{"compound": "C6H16F2N4O2", "space_group": "P1", "method": "r2SCAN+rVV10", "C11 [GPa]": 36.6, "C12 [GPa]": 16.9, "C13 [GPa]": 11.6, "C22 [GPa]": 27.4, "C23 [GPa]": 17.8, "C33 [GPa]": 64.0}
{"compound": "Zr5Co4Zn", "space_group": "P4/mmm", "method": "DFT-r2SCAN", "C11 [GPa]": 213, "C12 [GPa]": 84.6, "C13 [GPa]": 92.1, "C33 [GPa]": 193, "C44 [GPa]": 66.2, "C66 [GPa]": 65.8}